monoclinic hafnium dioxide, (Ca_Hf–Mg_Hf) defect complex / HSE06 hybrid DFT (remark: the host may rearrange around Ca_Hf–Mg_Hf(-2); Ca_Hf–Mg_Hf(-4) may not be converged) / transition level above valence band (-2/-4): 2.06 eV / transition level below conduction band (-2/-4): 3.62 eV
MgNb4VO12 (P1, No. 1) / r²SCAN+U shifted to the HSE06 gap / theoretical onset above band gap: 0.05 eV / onset of direct absorption at 10 per μm: 1.81 eV / direct absorption at 589 nm: 13 per μm / efficiency of an ideal solar cell 0.5 μm thick by direct absorption: 28.0 %
Cs2YbFe(CN)6 (Fm-3m, No. 225) / r2SCAN meta-GGA / field gradient Vzz (Cs): 0.00 ×10²¹ V/m² / field gradient Vzz (Yb): 0.00 ×10²¹ V/m² / field gradient Vzz (Fe): 0.00 ×10²¹ V/m² / field gradient Vzz (C): -6.33 ×10²¹ V/m² / field gradient's asymmetry (C): 0.00 / field gradient Vzz (N): -6.01 ×10²¹ V/m²
Y4AgZnAl2 (R-3m, No. 166) / r2SCAN meta-GGA (remark: metallic, and in good metals electrons carry most of the heat) / bulk over shear modulus: 1.69 / longitudinal sound speed: 4.86 km/s / transverse sound speed: 2.80 km/s / mean sound speed: 3.11 km/s / Debye temperature: 322 K / minimum lattice thermal conductivity: 0.71 W/(m K)
RuZnSi4 (I4/mcm, No. 140) / r2SCAN meta-GGA / states at the Fermi level per eV per atom of its element (Ru 4d): 0.074 / states at the Fermi level per eV per atom of its element (Zn 3d): 0.002 / states at the Fermi level per eV per atom of its element (Si 3p): 0.053
Zn3Sb4O6F6 (I-43m, No. 217) / r2SCAN meta-GGA (remark: has imaginary modes; without LO-TO splitting) / highest zone-center phonon: 719 cm⁻¹
CeRu4Sn6 (100) (I-42m, No. 121), 10.3-Å-thick slab / r2SCAN meta-GGA / surface energy: 1.8 J/m²
C21H13ClO (P-1) / r²SCAN+rVV10 / energy above hull: 206 meV/atom / cohesive energy: 5.47 eV/atom / density: 1.47 g/cm³
ordered W0.75Mo0.25Se2 (P-6m2, No. 187) / r²SCAN+rVV10 / volume: 21 Å³ per atom
FeIr (Pm-3m, No. 221) / r2SCAN meta-GGA / largest atomic moment: 3.35 μB / magnetisation: 0.00 T / size of the spin polarisation at Fermi level: 0.00 % / lead of parallel spins over the best other order: -137 meV per magnetic atom
Pb3Cd2S5 (R-3m, No. 166) / DFT (PBEsol) / theoretical band gap: 0.8 eV
InGa2Sb3 (P6_3mc, No. 186) / r2SCAN meta-GGA / volume: 31 Å³ per atom